DFT results

Cd3AuLi8 (Cm) by r2SCAN → resistivity times mean free path along worst axis 14.8 ×10⁻¹⁶ Ω m²